With DFT (r2SCAN), we obtain for orthorhombic Ca3Ni3Ge (#63) a CIE L* of 78, a CIELAB a* (+ red, − green) of -1, a color parameter b* of 4 and a chroma C* of 5.
Calculations on orthorhombic Sc6AgAu5 (#65) with DFT (r2SCAN) yield a CIE L* of 64, a CIELAB a* (+ red, − green) of 17, a color parameter b* of 6 and a chroma C* of 17.
Calculations on tetragonal RbLiSnSb2 (#119) with r2SCAN+rVV10 yield a CIE L* of 66, a CIELAB a* (+ red, − green) of -2, a color parameter b* of -7 and a chroma C* of 7.
With DFT (r2SCAN), we obtain for orthorhombic YZr (#63) a CIE L* of 82, a CIELAB a* (+ red, − green) of -2, a color parameter b* of 2 and a chroma C* of 3.
With DFT (r2SCAN), we obtain for tetragonal V2CoB2 (#127) a CIE L* of 78, a CIELAB a* (+ red, − green) of 1, a color parameter b* of 1 and a chroma C* of 2.
Calculations on tetragonal La2PdPt3Ge4 (#115) with DFT (r2SCAN) yield a CIE L* of 73, a CIELAB a* (+ red, − green) of 6, a color parameter b* of 3 and a chroma C* of 7.
With DFT (r2SCAN), we obtain for tetragonal Sc2Rh5GaB2 (#127) a CIE L* of 75, a CIELAB a* (+ red, − green) of -1, a color parameter b* of 5 and a chroma C* of 5.
Calculations on monoclinic Pd3Te4 (#12) with DFT (r2SCAN) yield a CIE L* of 87, a CIELAB a* (+ red, − green) of -1, a color parameter b* of 7 and a chroma C* of 7.
With DFT (r2SCAN), we obtain for TiVMoPt (F-43m) a CIE L* of 84, a CIELAB a* (+ red, − green) of -3, a color parameter b* of 0.00 and a chroma C* of 3.
With DFT (r2SCAN), we obtain for Y3Cu4P4O2 (I4/mmm) a CIE L* of 69, a CIELAB a* (+ red, − green) of -2, a color parameter b* of -8 and a chroma C* of 8.
Calculations on tetragonal Zn2Al (#139) with DFT (r2SCAN) yield a CIE L* of 90, a CIELAB a* (+ red, − green) of 4, a color parameter b* of -6 and a chroma C* of 7.
With DFT (r2SCAN), we obtain for tetragonal HfRh6Sb (#123) a CIE L* of 84, a CIELAB a* (+ red, − green) of -2, a color parameter b* of 5 and a chroma C* of 5.
With DFT (r2SCAN), we obtain for Sc4GaS3 (I4/mmm) a CIE L* of 71, a CIELAB a* (+ red, − green) of 1, a color parameter b* of 6 and a chroma C* of 6.
With DFT (r2SCAN), we obtain for orthorhombic CoRhAs (#62) a CIE L* of 75, a color parameter b* of 0.00 and a chroma C* of 1.
With DFT (r2SCAN), we obtain for TaNi2 (I4/mmm) a CIE L* of 77, a CIELAB a* (+ red, − green) of 1, a color parameter b* of -6 and a chroma C* of 6.
Calculations on Y4S3 (C2/m) with DFT (r2SCAN) yield a CIE L* of 83, a CIELAB a* (+ red, − green) of -6, a color parameter b* of 12 and a chroma C* of 14.
Calculations on Y4BiSe3 (Cmmm) with r2SCAN+rVV10 yield a CIE L* of 58, a CIELAB a* (+ red, − green) of 10, a color parameter b* of -2 and a chroma C* of 10.
Calculations on monoclinic Ta2Pd3Pt4 (#12) with DFT (r2SCAN) yield a CIE L* of 79, a CIELAB a* (+ red, − green) of 0.00, a color parameter b* of 1 and a chroma C* of 1.
Calculations on Ni3Zn5 (I4/mmm) with DFT (r2SCAN) yield a CIE L* of 75, a CIELAB a* (+ red, − green) of 10, a color parameter b* of 5 and a chroma C* of 11.
Calculations on orthorhombic Pd2Ag3Au (#65) with DFT (r2SCAN) yield a CIE L* of 79, a CIELAB a* (+ red, − green) of 2, a color parameter b* of 4 and a chroma C* of 4.
Calculations on monoclinic Ag3Ga2Al2 (#12) with DFT (r2SCAN) yield a CIE L* of 85, a CIELAB a* (+ red, − green) of -1, a color parameter b* of -4 and a chroma C* of 4.
Calculations on Ba3PtAs4 (Immm) with r2SCAN+rVV10 yield a CIE L* of 66, a CIELAB a* (+ red, − green) of -1, a color parameter b* of -2 and a chroma C* of 2.
Calculations on rhombohedral La3Pd2Al7 (#166) with DFT (r2SCAN) yield a CIE L* of 81, a CIELAB a* (+ red, − green) of 0.00, a color parameter b* of -1 and a chroma C* of 1.
Calculations on SrPt (Pnma) with DFT (r2SCAN) yield a CIE L* of 71, a CIELAB a* (+ red, − green) of 4, a color parameter b* of -1 and a chroma C* of 4.